DFT results

We ran r2SCAN+U on Mg2Ni2RhO6 (space group C2/m) and found that its nearest-neighbour Rh–O distance is 1.99 angstrom, its nearest-neighbour Ni–O distance is 2.02 angstrom and its nearest-neighbour Mg–O distance is 2.09 angstrom.